| Crystal | Symmetry | Method | Result |
|---|---|---|---|
| InLa5Se4 | I4/m, No. 87 | vdW-DF-C09 | density of states within about 0.2 eV of the Fermi level 0.490 states/eV per atom |
| STa2 | Pbcm, No. 57 | DFT-r2SCAN | rms displacement along one axis at 298 K (Ta) 0.060 Å; rms displacement along one axis at 298 K (S) 0.071 Å |